According to DFT-r2SCAN, rubidium lanthanum tungstate (RbLaW2O8) (C2/m, no. 12) (evaluated at temperature T = 600 K) has a median MFP of heat-carrying phonons of 8.5 nm, a thermal-conductivity-weighted median phonon group velocity of 2.1 km s⁻¹ and a median τph (heat carriers) of 4.0 ps.
At the DFT-r2SCAN level, HfTiRh2Bi2 (Pm, no. 6) shows an effective mass of electrons of 2.50 m_0.
At the DFT-r2SCAN level, Rb3ScTa2O8 (P-3m1, no. 164) shows a modulus of the tantalum nuclear quadrupole coupling e²Qq/h of 520 MHz and a maximum tantalum nuclear quadrupole resonance (NQR) frequency of 111 MHz.
According to r²SCAN+rVV10, RbAgAu2S2 (C2/m) has an EFG tensor eigenvalue Vzz for Rb of -3.40 ×10²¹ V/m², an asymmetry parameter of the electric field gradient at Rb of 0.61, a modulus of the rubidium nuclear quadrupole coupling e²Qq/h of 11.0 MHz, a maximum rubidium nuclear quadrupole resonance (NQR) frequency of 5.83 MHz, an EFG tensor eigenvalue Vzz for Ag of -17.6 ×10²¹ V/m² and an asymmetry parameter of the electric field gradient at Ag of 0.12.
At the r²SCAN+U level, YZn3Mn4O12 (Im-3, no. 204) shows an asymmetry parameter of the electric field gradient at Mn of 0.00, a modulus of the manganese nuclear quadrupole coupling e²Qq/h of 8.13 MHz, a maximum manganese nuclear quadrupole resonance (NQR) frequency of 2.44 MHz, an EFG tensor eigenvalue Vzz for O of 7.61 ×10²¹ V/m², an asymmetry parameter of the electric field gradient at O of 0.76 and a modulus of the oxygen nuclear quadrupole coupling e²Qq/h of 4.71 MHz.
According to DFT-HSE06, the (010) surface of BaVS3 (Cc) (ending in S over Ba, from the bulk band edges) has a surface ionization potential of 4.96 eV.
According to r²SCAN+rVV10, Li2PbGeCl6 (R3, no. 146) has an ab-plane effective electron mass of 1.4 m_0 and a me*[001] of 1.3 m_0.
At the r²SCAN with HSE06 band edges level, interstitial O in ordered In1.5Ga0.5O3 (R-3, no. 148) shows a N_unpaired (q = +1) of 1, a N_unpaired (q = 0) of 0.00 and a N_unpaired (q = -2) of 0.00.